PET-MAD-S 1.6 (machine-learned potential) predicts that Sn3GeF8 in C2, #5 has a unit cell volume of 420.3 Å³ and a number of formula units Z of 2.
rev-vdW-DF2 gives Pb2Si3C4Ge in P3m1, #156 a unit cell volume (10 atoms) of 151.3 Å³.
DFT (PBEsol) predicts that Au has a unit cell volume of 67.95 Å³ and a number of atoms in the cell of 4.
PBE+U predicts that NiMg3RbF9 in P-6c2, #188 has a unit cell volume (28 atoms) of 508.5 Å³.
PBE+U gives MnZnCdO4 in P4122, #91 a unit cell volume of 337.1 Å³ and a number of formula units Z of 4.
r2SCAN+U predicts that MoMn2MgO6 in R-3, #148 has a unit cell volume (hexagonal axes) of 661.8 Å³ and a number of formula units Z of 6.
r2SCAN+rVV10 gives InNaRbI6 in P1, #1 a unit cell volume (9 atoms) of 360.3 Å³.
GFN1-xTB (tight binding) predicts that SnGe8Si3 in Pmm2, #25 has a unit cell volume (Z = 1) of 290.8 Å³.
MACE-MPA-0 (machine-learned potential) gives SnCu2Au2 in I4mm, #107 a unit cell volume of 169.3 Å³ and a number of atoms in the cell of 10.
SCAN+rVV10 gives ScInRb2S4 in P-3m1, #164 a unit cell volume (Z = 1) of 195.5 Å³.
hybrid DFT (HSE06) predicts that SnSiO3 in R-3, #148 has a unit cell volume (hexagonal axes) of 447.9 Å³, a number of atoms in the cell of 30 and a volume per atom of 14.93 Å³.
AM05 gives CaCu5 in P6/mmm a unit cell volume (6 atoms) of 87.06 Å³ and a volume per atom of 14.51 Å³.
DFT (LDA) gives CdLiRb2F6 in Fm-3m, #225 a unit cell volume (40 atoms) of 549.6 Å³.
DFT (PBEsol) predicts that Mo3Ni2O8 in P63mc, #186 has a unit cell volume (26 atoms) of 274.8 Å³.
HSE12 predicts that AuF3 in R-3m, #166 has a unit cell volume (hexagonal axes) of 211.2 Å³ and a number of formula units Z of 3.
r2SCAN+rVV10 gives TbNdCa3Te2Se3 in R3m, #160 a unit cell volume (hexagonal axes, 30 atoms) of 828.6 Å³.